When interstitial Sr in SrMg2As2 (P-3m1) is calculated with HSE06 hybrid DFT (remark: further charges may be stable), the transition level above valence band (+2/+1) is 1.83 eV, the transition level below conduction band (+2/+1) is 0.12 eV, the transition level above valence band (+1/0) is 1.92 eV and the transition level below conduction band (+1/0) is 0.03 eV.
When N on O's site in BaTiO3 (Amm2) (site 4e at 0.5 0.24 0.27) is calculated with HSE06 hybrid DFT (remark: By its imaginary polar vibration the perfect crystal would distort at 0 K, and these numbers are for the undistorted form), the transition level above valence band (+3/+2) is 1.67 eV and the transition level below conduction band (+3/+2) is 2.25 eV.
When an Al(Zn) center in Mg6CdZnO8 (P4/mmm) is calculated with r2SCAN with HSE06 band edges (remark: further charges may be stable), the transition level above valence band (+1/0) is 2.94 eV and the transition level below conduction band (+1/0) is 0.02 eV.
We ran r2SCAN meta-GGA on a C(N) center in AlN (remark: C_N(+5) may not be converged; C_N(+4) may not be converged) and found that its transition level above valence band (+5/+4) is -0.63 eV.